DFT results

vdW-DF3-opt1 run on hexagonal PdZrSi (space group P-6m2) finished: mean density of states in a window of roughly ±0.4 eV centred on E_F = 0.449 states/eV per atom
PBEsol run on orthorhombic AuCaSrSi3 (space group Fmmm), Ca_Sr^0 center, 24-site supercell finished: mean density of states in a window of roughly ±0.4 eV centred on E_F = 0.239 states/eV per atom
r2SCAN run on tetragonal FeRuMgP2 (space group I-4m2) finished: mean density of states in a window of roughly ±0.4 eV centred on E_F = 0.505 states/eV per atom
rev-vdW-DF2 run on A15 V3Sb (space group Pm-3n), Ga_Sb center, site fraction 1/8 finished: mean density of states in a window of roughly ±0.4 eV centred on E_F = 1.063 states/eV per atom
optPBE-vdW run on tetragonal Sn2Hf (space group I4/mcm) finished: mean density of states in a window of roughly ±0.4 eV centred on E_F = 0.602 states/eV per atom
PBEsol run on Hf3ZrCo4Ni4In4 (space group P-43m) finished: mean density of states in a window of roughly ±0.4 eV centred on E_F = 0.788 states/eV per atom, spin polarization ratio near the Fermi energy = -9.89 %, max. atomic spin moment m_s = 0.546 Bohr magnetons, HfCoNiIn–ZrCoNiIn mixing energy (F-43m endmembers as reference) = 0.156 meV atom⁻¹
r2SCAN run on rhombohedral La5Ca3Se8 (space group R-3m) finished: mean density of states in a window of roughly ±0.4 eV centred on E_F = 0.463 states/eV per atom
r²SCAN+rVV10 run on orthorhombic V2TiWO8 (space group Cmmm), Ta_V center, site fraction 1/4 finished: mean density of states in a window of roughly ±0.4 eV centred on E_F = 0.272 states/eV per atom, spin polarization ratio near the Fermi energy = 72.21 %, total magnetic moment per cell = 6.006 Bohr magnetons, max. atomic spin moment m_s = 1.766 Bohr magnetons